According to r²SCAN, orthorhombic PtFe7 [Pmmm] (remark: another spin order may be lower) has a net moment of 19.93 μB/formula unit.
According to r²SCAN, rhombohedral SnMnAgTlBr6 [R3] (remark: another spin order may be lower) has a net moment of 5.0 μB/formula unit.